Computed values

Electrons in CaMg2Bi2 (P-3m1) was studied in r²SCAN + SOC (remark: The undoped crystal's own electrons and holes change the coefficient by 10 μV/K or more up to 10¹⁸ per cm³ at 600 K and up to 10¹⁹ at 900 K, and the second set's often at heavier doping and lower temperature too. Those values hang on the gap, and on giving electrons and holes the same relaxation time. r2SCAN usually makes a gap too narrow. HSE06 gives these bands a gap of 0.51 eV), where its thermoelectric power (TEP) at 600 K with doping of 1e+18 per cubic centimetre equals -525 uV/K, its thermoelectric power (TEP) at 600 K with doping of 1e+19 per cubic centimetre equals -416 uV/K, its thermoelectric power (TEP) at 600 K with doping of 1e+20 per cubic centimetre equals -228 uV/K and its thermoelectric power (TEP) at 600 K with doping of 1e+21 per cubic centimetre equals -76 uV/K. Within HSE06 + SOC, mobile electrons in SnIn2ZnO6 (#146) is found to have a thermoelectric power (TEP) at 600 K with doping of 1e+18 per cubic centimetre of -391 uV/K, a thermoelectric power (TEP) at 600 K with doping of 1e+19 per cubic centimetre of -202 uV/K and a thermoelectric power (TEP) at 600 K with doping of 1e+20 per cubic centimetre of -64 uV/K. Within r²SCAN + SOC, electrons in Sr(H2PO2)2 (C2/c) is found to have a thermoelectric power (TEP) at 600 K with doping of 1e+18 per cubic centimetre of -728 uV/K, a thermoelectric power (TEP) at 600 K with doping of 1e+19 per cubic centimetre of -530 uV/K, a thermoelectric power (TEP) at 600 K with doping of 1e+20 per cubic centimetre of -333 uV/K and a thermoelectric power (TEP) at 600 K with doping of 1e+21 per cubic centimetre of -151 uV/K. Mobile electrons in Zn2MgTe3 (#9) was studied in HSE06 + SOC, where its thermoelectric power (TEP) at 600 K with doping of 1e+18 per cubic centimetre equals -340 uV/K, its thermoelectric power (TEP) at 600 K with doping of 1e+19 per cubic centimetre equals -161 uV/K and its thermoelectric power (TEP) at 600 K with doping of 1e+20 per cubic centimetre equals -92 uV/K. Within HSE06 + SOC, holes in TiZr3Pb4O12 (#6) is found to have a thermoelectric power (TEP) at 600 K with doping of 1e+18 per cubic centimetre of 626 uV/K, a thermoelectric power (TEP) at 600 K with doping of 1e+19 per cubic centimetre of 428 uV/K, a thermoelectric power (TEP) at 600 K with doping of 1e+20 per cubic centimetre of 236 uV/K and a thermoelectric power (TEP) at 600 K with doping of 1e+21 per cubic centimetre of 92 uV/K. Within r²SCAN + SOC, mobile electrons in ZnBa2F6 (#139) is found to have a thermoelectric power (TEP) at 600 K with doping of 1e+18 per cubic centimetre of -518 uV/K, a thermoelectric power (TEP) at 600 K with doping of 1e+19 per cubic centimetre of -321 uV/K, a thermoelectric power (TEP) at 600 K with doping of 1e+20 per cubic centimetre of -143 uV/K and a thermoelectric power (TEP) at 600 K with doping of 1e+21 per cubic centimetre of -38 uV/K. Within r²SCAN + SOC, mobile electrons in SnTe (#62) (remark: The undoped crystal's own electrons and holes change the coefficient by 10 μV/K or more up to 10¹⁸ per cm³ at 300 K, up to 10¹⁹ at 600 K and up to 10¹⁹ at 900 K, and the second set's often at heavier doping and lower temperature too. Those values hang on the gap, and on giving electrons and holes the same relaxation time. r2SCAN usually makes a gap too narrow. HSE06 gives these bands a gap of 0.37 eV) is found to have a thermoelectric power (TEP) at 600 K with doping of 1e+18 per cubic centimetre of -122 uV/K, a thermoelectric power (TEP) at 600 K with doping of 1e+19 per cubic centimetre of -254 uV/K, a thermoelectric power (TEP) at 600 K with doping of 1e+20 per cubic centimetre of -127 uV/K and a thermoelectric power (TEP) at 600 K with doping of 1e+21 per cubic centimetre of -56 uV/K. Mobile electrons in Zn3Sb4O6F6 (#217) was studied in r²SCAN + SOC, where its thermoelectric power (TEP) at 600 K with doping of 1e+18 per cubic centimetre equals -575 uV/K, its thermoelectric power (TEP) at 600 K with doping of 1e+19 per cubic centimetre equals -378 uV/K, its thermoelectric power (TEP) at 600 K with doping of 1e+20 per cubic centimetre equals -190 uV/K and its thermoelectric power (TEP) at 600 K with doping of 1e+21 per cubic centimetre equals -57 uV/K.